Simulation summary

GW (G0W0 from PBE) gives B2AsSb (P-4m2) (P = 12 GPa) a theoretical electronic band gap of 1.2 eV.
HSE06 predicts that elpasolite Cs2NaLaF6 (Fm-3m) has a theoretical electronic band gap of 8.8 eV.